{"formula": "CaZn", "sg": "Pm-3m", "xc": "r2SCAN meta-GGA", "conventional cell volume (Z = 1) [Å³]": 48.72}
{"formula": "γ-GaSe", "sg": "No. 160", "xc": "PET-OMat-S+D3(BJ) (machine-learned potential)", "conventional cell volume (hexagonal axes, 12 atoms) [Å³]": 293.9}
{"formula": "PdZr8As3Te9", "sg": "No. 166", "xc": "r2SCAN meta-GGA", "cell volume (hexagonal axes, 63 atoms) [Å³]": 1620}
{"formula": "AsAl2BN4", "sg": "No. 6", "xc": "PET-OMat-S (machine-learned potential)", "conventional cell volume [Å³]": 78.04, "number of atoms in the cell": 8}
{"formula": "Ni5SbTe2", "sg": "No. 139", "xc": "DFT-LDA", "cell volume V [Å³]": 255.8, "number of formula units Z": 2}
{"formula": "CdHgSSe", "sg": "P3m1", "xc": "Stillinger-Weber (force field)", "cell volume V (4 atoms) [Å³]": 105.5}
{"formula": "Cd2SnO4", "sg": "No. 12", "xc": "PET-OMAD-S (machine-learned potential)", "cell volume (Z = 2) [Å³]": 187.6}
{"formula": "CuCrS2", "sg": "No. 160", "xc": "DFT (PBEsol)", "volume of the conventional unit cell (hexagonal axes, Z = 3) [Å³]": 212.5}
{"formula": "CdCu", "sg": "P4/mmm", "xc": "HSE06 hybrid DFT", "unit cell volume (Z = 1) [Å³]": 32.41}
{"formula": "ferroelectric LiNbO3", "sg": "No. 161", "xc": "DFT (PBEsol)", "conventional cell volume (hexagonal axes, 30 atoms) [Å³]": 317.6}
{"formula": "MgGd2Si2", "sg": "P4/mbm", "xc": "PBE+U", "cell volume [Å³]": 223.9, "number of formula units Z": 2}
{"formula": "Ca2LaRuO6", "sg": "No. 2", "xc": "HSE06 hybrid DFT", "remark": "doubtful", "unit cell volume (Z = 1) [Å³]": 138.2}